DFT results

DFT (r2SCAN) gives Cr3Pd13 (I4/mmm, #139) a volume of the unit cell of 473.9 Å³ and a number of formula units Z of 2.

DFT (PBEsol) predicts that Hf2Nb3Te4 (Cm, #8) has a volume of the unit cell (Z = 2) of 398.0 Å³ and a volume per atom of 22.11 Å³.

DFT (r2SCAN) gives Cd2MgZn3S2Se4 (P1, #1) a volume of the unit cell (Z = 1) of 289.0 Å³.

vdW-DF3-opt1 gives SrCaN4 (C2, #5) a volume of the unit cell of 164.1 Å³ and a number of formula units Z of 2.

DFT (PBEsol) gives Cs4SnPb3Sb4 (P3m1, #156) a volume of the unit cell of 492.7 Å³ and a number of formula units Z of 1.

EAM (force field) gives L10 AuCu (P4/mmm, #123) a volume of the unit cell of 28.85 Å³ and a number of atoms in the cell of 2.

DFT (PBE) predicts that KAsS2 (R-3m) has a volume of the unit cell (hexagonal axes, 12 atoms) of 283.3 Å³.

DFT (PBE) predicts that BaSrHf2O6 (P4/mmm) has a volume of the unit cell of 145.0 Å³ and a number of formula units Z of 1.

PET-OMAD-S (machine-learned potential) predicts that Zr2C (dizirconium carbide) (R-3m, #166) has a volume of the unit cell (hexagonal axes) of 152.2 Å³ and a number of atoms in the cell of 9.

PBE+D3(BJ) gives TiReSe4 (P-6m2, #187) a volume of the unit cell (Z = 1) of 121.4 Å³.

DFT (PBEsol) gives TiN (titanium nitride) (Pm-3m, #221) a volume of the unit cell of 68.48 Å³, a number of formula units Z of 3 and a volume per atom of 11.41 Å³.

DFT (PBEsol) gives CrB-type yttrium monosilicide a volume of the unit cell of 168.5 Å³ and a number of formula units Z of 4.

hybrid DFT (HSE06) predicts that BaReO3N (P41) has a volume of the unit cell of 412.1 Å³ and a number of atoms in the cell of 24.

PET-OMat-S+D3(BJ) (machine-learned potential) gives Sb2O3 (antimony trioxide) (P2_1/m, #11) a volume of the unit cell of 345.7 Å³ and a number of formula units Z of 4.

DFT (r2SCAN) gives cubic barium stannate a volume of the unit cell (5 atoms) of 70.50 Å³ and a volume per atom of 14.10 Å³.

DFT (r2SCAN) gives Li5SrPt (P4/mmm, #123) a volume of the unit cell (Z = 1) of 153.0 Å³ and a volume per atom of 21.86 Å³.